Simulation summary

Calculations on InZn$_{2}$Y$_{8}$ in C2/m with PET-OMAD-S (machine-learned potential) yield a volume of the unit cell (Z = 2) of 586.9 Å³ and a volume per atom of 26.68 Å³.
With MACE-MPA-0 (machine-learned potential), we obtain for PdCoV$_{6}$ in Pm$\bar{3}$ a volume of the unit cell of 104.6 Å³ and a number of formula units Z of 1.
Calculations on ScTeH in P$\bar{6}$m2 with MS2 yield a volume of the unit cell (3 atoms) of 49.06 Å³.
With r²SCAN+rVV10, we obtain for erbium orthovanadate in I4$_{1}$/a a volume of the unit cell (Z = 4) of 272.6 Å³.
With HSE06, we obtain for Ga$_{2}$InBP$_{4}$ in Imm2 a volume of the unit cell (32 atoms) of 614.6 Å³.
With PET-OMAD-S (machine-learned potential), we obtain for scandium aluminate in R3c a volume of the unit cell (hexagonal axes) of 292.4 Å³ and a number of formula units Z of 6.
With MACE-MPA-0 (machine-learned potential), we obtain for Zr$_{2}$SrBaO$_{6}$ in Fm$\bar{3}$m a volume of the unit cell (40 atoms) of 604.1 Å³ and a volume per atom of 15.10 Å³.
With PBE, we obtain for full-Heusler FeCo$_{2}$Ge a volume of the unit cell of 188.5 Å³ and a number of atoms in the cell of 16.